First-principles data

Q: What does DFT-r2SCAN give for iron cobalt aluminum boride (Fe2CoAl2B2) (#65)?
A: The net magnetic moment is 0.00 μB per formula unit.

Task: estimate the HSE06+D3 result for Cu2CoSe3 (Cc) (remark: the magnetic order is undecided).
Answer: total spin moment per formula unit 1.07 μB

Q: What does DFT-HSE06 give for LiBeP (P63mc)?
A: The net moment per formula unit is 0.00 μB.

Q: What does r²SCAN+rVV10 give for La5Si2Bi2 (Cmce)?
A: The magnetic moment per formula unit is 2.2 μB.

Task: estimate the r²SCAN+U result for MnIn2F4 (I4/mmm).
Answer: magnetic moment per formula unit 0.00 μB

Q: What does r²SCAN+rVV10 give for Ba3ScSb3 (R3c)?
A: The magnetic moment is 0.00 μB per formula unit.

Task: estimate the DFT-r2SCAN result for Ni2Zn3Si (Fd-3m).
Answer: total magnetic moment per formula unit 0.00 Bohr magnetons

Task: estimate the HISS result for NbPd2Cu intermetallic (#123) (remark: doubtful: it relaxed to a cell whose proportions differ from the given one's by over 8%; another spin order may be lower).
Answer: net moment 2.17 μB/formula unit

Task: estimate the DFT (LDA) result for nickel copper fluoride (NiCuF6) (#148).
Answer: magnetic moment per formula unit 1.00 μB

Task: estimate the DFT-r2SCAN result for Sn2BiSb4 (R-3m).
Answer: total spin moment 0.00 μB/formula unit

Task: estimate the DFT-r2SCAN result for tungsten manganese antimonide (WMnSb) (#216).
Answer: total magnetic moment per formula unit 0.00 Bohr magnetons

Q: What does PBEsol+SOC give for Fe2Co intermetallic (#139)?
A: The total magnetic moment is 6.99 μB/formula unit.

Q: What does r²SCAN+rVV10 give for PdSbAs (#31)?
A: The magnetic moment is 0.00 μB/formula unit.

Q: What does rVV10+U give for bismuth titanium iron oxide (Bi2TiFeO6) (#38) (remark: another spin order may be lower)?
A: The total spin moment is 4.0 μB/formula unit.

Q: What does r²SCAN+rVV10 give for CaBiO2Cl (P4mm)?
A: The total magnetic moment per formula unit is 0.00 Bohr magnetons.

Q: What does r²SCAN+rVV10 give for ScHTe (#187)?
A: The net moment is 0.00 μB/formula unit.

Task: estimate the DFT-r2SCAN result for Tc2Ru3C (P-6m2).
Answer: total magnetization 0.00 μB per formula unit

Q: What does BLYP give for Fe3Ni intermetallic (#71)?
A: The magnetic moment per formula unit is 8.31 μB.

Q: What does DFT-PBEsol give for RbPbCl3 (Pnma)?
A: The total magnetic moment is 0.00 μB per formula unit.

Task: estimate the vdW-DF-C09 result for perovskite SrFeO3.
Answer: magnetic moment 3.45 μB/formula unit

Q: What does DFT-r2SCAN give for Hf2PdPtAlSb (R3m)?
A: The total spin moment is 0.00 μB per formula unit.

Q: What does DFT-r2SCAN give for SrP2Se6 (#2)?
A: The magnetic moment is 0.00 μB per formula unit.

Q: What does PBE+U give for ilmenite TiFeO3?
A: The net magnetic moment is 4.0 μB/formula unit.

Q: What does DFT-r2SCAN give for Tb2OSeF2 (#176) (remark: 4f moments left out)?
A: The net moment per formula unit is 0.00 μB.

Task: estimate the DFT-PBEsol result for TiNbCoRu intermetallic (#74) (remark: another spin order may be lower).
Answer: magnetic moment 1.52 μB per formula unit

Task: estimate the r²SCAN+rVV10 result for Nb2Mn3Al intermetallic (#194).
Answer: magnetic moment per formula unit 0.00 μB

Task: estimate the r²SCAN+rVV10 result for ZrTaTe (P4/nmm).
Answer: net moment 0.00 μB/formula unit

Q: What does r²SCAN+rVV10 give for copper mercury tin oxide (Cu2HgSn2O4) (#8)?
A: The total magnetic moment is 0.00 μB per formula unit.

Q: What does PBEsol+U give for Cu2SnSiO6 (#25) (remark: not the ground state; doubtful: it relaxed to a cell whose proportions differ from the given one's by over 8%)?
A: The total magnetization is 2.0 μB per formula unit.

Q: What does DFT-r2SCAN give for barium technetium oxide (Ba2TcO4) (#139)?
A: The total spin moment per formula unit is 0.00 μB.

Q: What does r²SCAN+rVV10 give for SiTeO5 (#5)?
A: The total magnetic moment is 0.00 μB/formula unit.

Task: estimate the DFT-r2SCAN result for Na2S (C2/c).
Answer: total magnetic moment 0.00 μB/formula unit